Computed values

r²SCAN+rVV10 with HSE06 band edges gives Te vacancy in Mg2TeS (P3m1) (remark: further charges may be stable) a ZPL position for electron capture by a center of charge +1 of 1.41 eV, a lattice relaxation energy for electron capture by the +1 charge state of 0.81 eV, an avg. phonon energy (e⁻ capture at q = +1) of 27 meV, a lower limit of the Huang-Rhys parameter for electron capture at q = +1 of 29.9, a classical activation energy for non-radiative electron capture by a centre of charge +1 of 0.11 eV and an emission maximum assuming radiative electron capture by a center of charge +1 of 0.60 eV. r²SCAN with HSE06 band edges gives the S$_\text{O}$ defect in orthorhombic-I HfO$_{2}$ (site 8c at 0.13 0.71 0.37) (remark: further charges may be stable) a ZPL position for electron capture by a center of charge +2 of 3.84 eV, a lattice relaxation energy for electron capture by the +2 charge state of 2.86 eV, an avg. phonon energy (e⁻ capture at q = +2) of 46 meV, a lower limit of the Huang-Rhys parameter for electron capture at q = +2 of 62.7 and a classical activation energy for non-radiative electron capture by a centre of charge +2 of 0.08 eV.